r2SCAN+rVV10 gives vanadium molybdenum sulfide (VMoS$_4$) (P-6m2) a magnetic moment per atom of 0.2 Bohr magnetons per atom.

r2SCAN gives zirconium molybdenum carbide (Zr$_2$Mo$_2$C$_3$) (R-3m) a magnetic moment per atom of 0.0 Bohr magnetons per atom.